With PBEsol, we obtain for Mg₂TiHg (P4/mmm) an atomic volume of 18.8 Å³/atom.
With r²SCAN, we obtain for V₅Rh₆Zn (Immm) an atomic volume of 13.5 Å³/atom.